Calculated properties

With r2SCAN, we obtain for MgCu4Si2 (space group R-3m) a convex hull distance ΔE_hull of 96 meV/atom, a cohesive energy Ec of 3.86 eV atom⁻¹, a DOS at EF of 0.31 per eV per atom, a bare electronic specific heat coefficient γ of 5.04 mJ/(mol K²) and a density of 5.75 g/cc.
Calculations on MoZn2 (space group #227) with r2SCAN yield a convex hull distance ΔE_hull of 49 meV/atom, a cohesive energy Ec of 2.88 eV atom⁻¹, a DOS at EF of 0.33 per eV per atom, a bare electronic specific heat coefficient γ of 2.31 mJ/(mol K²) and a density of 9.17 g/cc.
Calculations on YRh7 (space group #225) with r2SCAN yield a convex hull distance ΔE_hull of 47 meV/atom, a cohesive energy Ec of 5.53 eV atom⁻¹, a DOS at EF of 0.87 per eV per atom, a bare electronic specific heat coefficient γ of 16.48 mJ/(mol K²) and a density of 11.36 g/cc.
With r2SCAN, we obtain for CaLaRhPd (space group #38) a convex hull distance ΔE_hull of 36 meV/atom, a cohesive energy Ec of 4.59 eV atom⁻¹, a DOS at EF of 0.17 per eV per atom, a bare electronic specific heat coefficient γ of 1.64 mJ/(mol K²) and a density of 6.88 g/cc.
Calculations on Y7Bi4 (space group #12) with r2SCAN+rVV10 yield a convex hull distance ΔE_hull of 41 meV/atom, a cohesive energy Ec of 4.51 eV atom⁻¹, a DOS at EF of 0.65 per eV per atom, a bare electronic specific heat coefficient γ of 16.7 mJ/(mol K²), a density of 7.30 g/cc and a formation energy per atom including spin-orbit coupling of -0.796 eV atom⁻¹.
Calculations on Zr8C2N3 (space group #12) with r2SCAN yield a convex hull distance ΔE_hull of 97 meV/atom, a cohesive energy Ec of 6.99 eV atom⁻¹, a DOS at EF of 0.48 per eV per atom, a bare electronic specific heat coefficient γ of 14.7 mJ/(mol K²) and a density of 6.64 g/cc.
Calculations on Ca2Pd3GaGe4 (space group #115) with r2SCAN yield a convex hull distance ΔE_hull of 44 meV/atom, a cohesive energy Ec of 4.11 eV atom⁻¹, a DOS at EF of 0.41 per eV per atom, a bare electronic specific heat coefficient γ of 9.7 mJ/(mol K²) and a density of 6.68 g/cc.
Calculations on Ti3V3Pd2 (space group R32) with r2SCAN yield a convex hull distance ΔE_hull of 51 meV/atom, a cohesive energy Ec of 4.80 eV atom⁻¹, a DOS at EF of 0.92 per eV per atom, a bare electronic specific heat coefficient γ of 17.44 mJ/(mol K²) and a density of 7.02 g/cc.
With r2SCAN, we obtain for La6Ir3Te (space group #11) a convex hull distance ΔE_hull of 0.0 meV/atom, a cohesive energy Ec of 5.69 eV atom⁻¹, a DOS at EF of 0.64 per eV per atom, a bare electronic specific heat coefficient γ of 15.2 mJ/(mol K²), a density of 8.28 g/cc and a formation energy per atom including spin-orbit coupling of -0.946 eV atom⁻¹.
With r2SCAN+rVV10, we obtain for Sc2PBr2 (space group #164) a convex hull distance ΔE_hull of 0.0 meV/atom, a cohesive energy Ec of 4.87 eV atom⁻¹, a DOS at EF of 0.29 per eV per atom, a bare electronic specific heat coefficient γ of 3.40 mJ/(mol K²) and a density of 4.01 g/cc.
With r2SCAN+U, we obtain for Fe2PaO4 (space group #12) a convex hull distance ΔE_hull of 178 meV/atom, a DOS at EF of 0.04 per eV per atom, a bare electronic specific heat coefficient γ of 0.70 mJ/(mol K²), a density of 6.90 g/cc and a formation energy per atom including spin-orbit coupling of -2.432 eV atom⁻¹.
Calculations on BaRu4B4 (space group #86) with r2SCAN yield a convex hull distance ΔE_hull of 74 meV/atom, a cohesive energy Ec of 6.06 eV atom⁻¹, a DOS at EF of 0.73 per eV per atom, a bare electronic specific heat coefficient γ of 15.48 mJ/(mol K²) and a density of 8.25 g/cc.
With r2SCAN, we obtain for Hf2Co2Cu (space group #71) a convex hull distance ΔE_hull of 118 meV/atom, a cohesive energy Ec of 5.44 eV atom⁻¹, a DOS at EF of 0.67 per eV per atom, a bare electronic specific heat coefficient γ of 7.95 mJ/(mol K²), a density of 11.89 g/cc and a formation energy per atom including spin-orbit coupling of -0.227 eV atom⁻¹.
Calculations on Ag2PaF8 (space group Fmm2) with r2SCAN yield a convex hull distance ΔE_hull of 0.0 meV/atom, a cohesive energy Ec of 4.54 eV atom⁻¹, a DOS at EF of 0.07 per eV per atom, a bare electronic specific heat coefficient γ of 1.8 mJ/(mol K²), a density of 5.93 g/cc and a formation energy per atom including spin-orbit coupling of -2.809 eV atom⁻¹.
Calculations on V4ZnAlN2 (space group #187) with r2SCAN yield a convex hull distance ΔE_hull of 71 meV/atom, a cohesive energy Ec of 4.99 eV atom⁻¹, a DOS at EF of 0.40 per eV per atom, a bare electronic specific heat coefficient γ of 7.52 mJ/(mol K²) and a density of 5.78 g/cc.
Calculations on CaPd5Au6 (space group Cmmm) with r2SCAN yield a convex hull distance ΔE_hull of 27 meV/atom, a cohesive energy Ec of 3.87 eV atom⁻¹, a DOS at EF of 0.35 per eV per atom, a bare electronic specific heat coefficient γ of 9.8 mJ/(mol K²), a density of 14.36 g/cc and a formation energy per atom including spin-orbit coupling of -0.284 eV atom⁻¹.
Calculations on LaMgAgZn (space group #216) with r2SCAN yield a convex hull distance ΔE_hull of 5 meV/atom, a cohesive energy Ec of 2.80 eV atom⁻¹, a DOS at EF of 0.48 per eV per atom, a bare electronic specific heat coefficient γ of 4.48 mJ/(mol K²) and a density of 6.12 g/cc.
With r2SCAN, we obtain for V3Ni6Al (space group #11) a convex hull distance ΔE_hull of 39 meV/atom, a cohesive energy Ec of 4.82 eV atom⁻¹, a DOS at EF of 0.77 per eV per atom, a bare electronic specific heat coefficient γ of 18.1 mJ/(mol K²) and a density of 7.76 g/cc.
With r2SCAN, we obtain for Sc3Ni2Si4 (space group #12) a convex hull distance ΔE_hull of 24 meV/atom, a cohesive energy Ec of 5.29 eV atom⁻¹, a DOS at EF of 0.39 per eV per atom, a bare electronic specific heat coefficient γ of 8.19 mJ/(mol K²) and a density of 4.35 g/cc.
Calculations on β-Pd2As with r2SCAN yield a convex hull distance ΔE_hull of 14 meV/atom, a cohesive energy Ec of 4.05 eV atom⁻¹, a DOS at EF of 0.54 per eV per atom, a bare electronic specific heat coefficient γ of 3.81 mJ/(mol K²) and a density of 10.18 g/cc. In experiments on it, the density is 10.33 g/cm³ (β, Fe2P type (C22), directly measured density).
With r2SCAN, we obtain for Mn2Pt6B (space group Fm-3m) a convex hull distance ΔE_hull of 0.0 meV/atom, a cohesive energy Ec of 5.73 eV atom⁻¹, a DOS at EF of 0.41 per eV per atom, a bare electronic specific heat coefficient γ of 8.73 mJ/(mol K²), a density of 16.35 g/cc and a formation energy per atom including spin-orbit coupling of -0.500 eV atom⁻¹.
With r2SCAN, we obtain for V2Pd8Sb (space group #12) a convex hull distance ΔE_hull of 41 meV/atom, a cohesive energy Ec of 4.36 eV atom⁻¹, a DOS at EF of 0.64 per eV per atom, a bare electronic specific heat coefficient γ of 16.7 mJ/(mol K²), a density of 10.64 g/cc and a formation energy per atom including spin-orbit coupling of -0.298 eV atom⁻¹.
With r2SCAN, we obtain for Cu5O(PO4)3 (space group #11) a convex hull distance ΔE_hull of 43 meV/atom, a cohesive energy Ec of 4.71 eV atom⁻¹, a DOS at EF of 0.15 per eV per atom, a bare electronic specific heat coefficient γ of 7.3 mJ/(mol K²) and a density of 4.22 g/cc.
Calculations on CaAg3Al (space group #194) with r2SCAN yield a convex hull distance ΔE_hull of 91 meV/atom, a cohesive energy Ec of 3.02 eV atom⁻¹, a DOS at EF of 0.41 per eV per atom, a bare electronic specific heat coefficient γ of 4.80 mJ/(mol K²) and a density of 6.19 g/cc.